First-principles data

## RbHgV2Br8 (C2/m)
HSE06 hybrid DFT results
calculated band gap: 0.61 eV

## anti-ThCr2Si2-type Ce2BiO2
r2SCAN meta-GGA results
nearest neighbours (Ce–O): 2.34 Å
nearest neighbours (Ce–Bi): 3.58 Å

## wurtzite GaSb (P6_3mc)
r2SCAN and r2SCAN+rVV10 results
static dielectric constant: 15.0
experiment: GaSb (cubic, F-43m): static permittivity 15.7

## MgAg2Ga2 (I4/mmm)
r2SCAN meta-GGA results
interband ε2 (3 eV): 8.0
interband ε2 (5 eV): 2.6

## Tl2TeI6 (P21/c)
r2SCAN+rVV10 results
electron density of states mass: 1.2 m_e
effective density of conduction states at 300 K: 3.4e+19 per cm³
distance to the next conduction band: 0.00 eV
hole mass: 1.4 m_e
hole density of states mass: 3.3 m_e
effective density of valence states at 300 K: 1.5e+20 per cm³

## Cd2AlTaO6 (P2_1/c)
r2SCAN meta-GGA results
energy above hull: 8 meV/atom
cohesive energy: 5.52 eV/atom
density: 8.07 g/cm³
formation energy with spin-orbit coupling: -2.443 eV/atom

## InSbSe (Pm)
HSE06 + spin-orbit coupling results
undoped Seebeck coefficient (best conducting, 900 K): -44 μV/K
undoped Seebeck coefficient (second, 900 K): -312 μV/K
undoped Seebeck coefficient (third, 900 K): -459 μV/K

## Rb2AuCuTe2 (C2/m)
B3LYP results
calculated band gap: 2.77 eV

## MgRu2Sb (Fm-3m)
DFT (PBEsol) results
density: 9.56 g/cm³
energy above competing phases: 40 meV/atom
states at Fermi level: 0.47 per eV per atom

## LiScO2 (I4_1/amd), hole carriers
HSE06 + spin-orbit coupling results
Seebeck coefficient at 900 K (doping 1e+18 per cm³): 861 μV/K
Seebeck coefficient at 900 K (doping 1e+19 per cm³): 663 μV/K
Seebeck coefficient at 900 K (doping 1e+20 per cm³): 465 μV/K
Seebeck coefficient at 900 K (doping 1e+21 per cm³): 270 μV/K

## PdAu (R-3m), -1.5% biaxial strain in the (11-20) plane
DFT (PBEsol) results
volume: 15.6 Å³/atom

## BaW2O6 (C2/m)
r2SCAN+U results
other spins edge below the valence band top: 2.16 eV
other spins edge above the conduction band bottom: 0.60 eV

## NaSrNpCl6 (P-31c)
r2SCAN+U results
volume: 30.6 Å³/atom

## ZrCoPdAl (F-43m)
r2SCAN meta-GGA results
interband ε2 (3 eV): 12
interband ε2 (5 eV): 12

## orthorhombic In4Te3(100) on top of hexagonal MgTe(10-10)
r2SCAN+rVV10 with HSE06 band edges results
valence offset (film less substrate): 1.31 eV
conduction offset (film less substrate): -1.34 eV

## C20H14S2 (P2_1/c), under an applied pressure of 3 GPa
TASK results
hole mass (harmonic mean over directions): 1.928 m_e

## Ca2La3Sb3O14 (R-3m)
r2SCAN shifted to the HSE06 gap results
refractive index at 589 nm (across c): 1.97
refractive index at 589 nm (along c): 1.95

## Rh2PtSn2 (Cmc2_1)
r2SCAN meta-GGA results
electrons per atom (filled shells, Sn 5p): 2.5
band centre from the Fermi level (filled shells, Sn 5p): -4.25 eV

## Pu4LuCo3 (I4/mcm)
SevenNet-0 (machine-learned potential) results
remark: doubtful: it relaxed to a cell whose proportions differ from the given one's by over 8%; without LO-TO splitting
highest zone-center phonon frequency: 223 cm-1

## Sr4Sn2N (I41/amd), 119Sn Mössbauer spectrum
r2SCAN meta-GGA results
isomer shift against CaSnO3 or SnO2 (Sn): 2.11 mm/s
quadrupole splitting (Sn): 2.09 mm/s
field gradient Vzz (Sn): -25.3 ×10²¹ V/m²
field gradient's asymmetry (Sn): 0.03

## MgSn (C2/m)
r2SCAN meta-GGA results
mean Bader basin volume (Mg): 7.8 Å³
mean Bader basin volume (Sn): 39.9 Å³

## LiH2AsO4 (Pna2_1), conduction electrons
r2SCAN + spin-orbit coupling results
Seebeck coefficient at 300 K (doping 1e+18 per cm³): -425 μV/K
Seebeck coefficient at 300 K (doping 1e+19 per cm³): -232 μV/K
Seebeck coefficient at 300 K (doping 1e+20 per cm³): -79 μV/K

## Ca6MgCd3In2 (I4mm)
r2SCAN meta-GGA results
calculated band gap: 0.00 eV

## Zr2Si (I4/mcm), (001)-plane biaxial strain: -0.8%
r2SCAN meta-GGA results
lattice constant a: 6.575 Å
lattice constant c: 5.324 Å
density: 6.075 g/cm³
mean distance to the nearest neighbour: 2.763 Å
shortest distance from Si to its first shell of neighbours: 2.662 Å
longest distance from Si to its first shell of neighbours: 2.814 Å
experiment: unstrained Zr2Si (Al2Cu type, I4/mcm): density 6.04 g/cm³; unstrained Zr2Si (CuAl2 type, I4/mcm): a = 6.568 Å